Simulation summary

r²SCAN+rVV10 gives La3SbSe2 (Immm) a nearest neighbours (La–Se) of 3.08 Å and a nearest neighbours (La–Sb) of 3.13 Å. HSE06 with spin–orbit coupling gives electrons in the conduction band of elpasolite-type (NH4)2NaAlF6 a Seebeck coefficient at 900 K (doping 1e+18 per cm³) of -556 μV/K, a Seebeck coefficient at 900 K (doping 1e+19 per cm³) of -359 μV/K and a Seebeck coefficient at 900 K (doping 1e+20 per cm³) of -173 μV/K. r²SCAN+rVV10 predicts that Tl3Mn2PuSe6 (C2/m) has a net magnetic moment of 1.08 μB per atom. DFT (r2SCAN) predicts that a neutral La vacancy in LaIn2 (Imma) (La-rich) has a formation energy of 2.71 eV. DFT (LDA) gives a slab model of the (110) surface of Zr2NbAg (~7 Å thick, outermost Ag replaced by Cd) a work function of 4.01 eV. GAM gives Hg5SnSe5Te (Pmm2) a formation energy of -0.06 eV per atom. GFN1-xTB (tight binding) predicts that Sn3Ge (P-4m2) has an energy of mixing from Ge and Sn in the Fd-3m structure of -182.1 meV/atom. r²SCAN+U predicts that AgCo(SO4)2 (P-1) has a field gradient Vzz (S) of -2.89 ×10²¹ V/m², a field gradient's asymmetry (S) of 0.27, a quadrupole coupling size (S) of 4.86 MHz and a highest NQR line (S) of 2.46 MHz. DFT (r2SCAN) gives Sc6InAs2Te3 (C2/m) a states at Fermi level with spin-orbit coupling of 0.40 per eV per atom. DFT (r2SCAN) gives LaTa2Fe3 (P4/mmm) a formation energy of 0.15 eV per atom. vdW-DF2 predicts that Ba2AuAs (Fm-3m) has a formation energy of -1.18 eV per atom. DFT (r2SCAN) predicts that MgTiSn4 (I4/mcm) has an electrons per atom (filled shells, Ti 3d) of 3.1, a band centre from the Fermi level (filled shells, Ti 3d) of -1.20 eV, an electrons per atom (filled shells, Sn 5s) of 1.6, a band centre from the Fermi level (filled shells, Sn 5s) of -6.88 eV, an electrons per atom (filled shells, Sn 5p) of 2.7 and a band centre from the Fermi level (filled shells, Sn 5p) of -2.70 eV. DFT (r2SCAN) gives Zr6NbBi2 (P-62m) an absorption of a small sphere in water (400 to 700 nm) of 14 μm²/μm³ and an absorption of a small sphere in water (700 to 1350 nm) of 4.3 μm²/μm³. r²SCAN+rVV10 predicts that RbTcHCl6 (P1) has a formation energy of -1.26 eV per atom. DFT (r2SCAN) predicts that Ti2NbIn2 (C2/m) has a resistivity times mean free path along worst axis of 31.0 ×10⁻¹⁶ Ω m². DFT (r2SCAN) predicts that Ba2InGa3 (Cm) has an interband ε2 (3 eV) of 17 and an interband ε2 (5 eV) of 4.2. r²SCAN+U and HSE06 predicts that MgV4O10 (P-1) has a static dielectric constant of 17.2. DFT (PBEsol) gives K2HgSiTe4 (I-42m) (-0.75% uniaxial strain parallel to [001]) a mean electron effective mass of 0.28 electron masses. r²SCAN with spin–orbit coupling gives Y2MnCuC (P4/mmm) an orbital moments (spins along c, Cu) of -0.008 μB and an orbital moments (spins along a, Cu) of -0.004 μB. DFT (r2SCAN) predicts that Sc2Au3Zn5 (Cmc2_1) has a formation energy of -0.46 eV per atom. r²SCAN with HSE06 band edges gives S on O's site in MgSe2O5 (Pbcn) (site 4c at 0 0.43 0.25, in the growth that favours it most) (remark: further charges may be stable) a formation energy with Fermi level in mid gap of 4.06 eV. hybrid DFT (HSE06) predicts that a substitutional tin impurity at the indium site in NiCu2In (P4/mmm) (1/8 substitution) has a substitution energy of -0.15 eV. DFT (r2SCAN) gives Pb4SSeTe2 (R3m) a lowest optical phonon at the zone centre (negative if imaginary) of 28.47 cm⁻¹. r²SCAN+rVV10 with HSE06 band edges gives a substitutional fluorine impurity at the sulfur site in strontium trisulfide (Aea2) (8b lattice site, (x, y, z) = (0.14, 0.17, 0.64), growth limit where this defect forms most easily) (remark: further charges may be stable) a formation energy with Fermi level at valence band top (charge 0) of 1.06 eV and a formation energy with Fermi level at valence band top (charge -1) of 1.27 eV.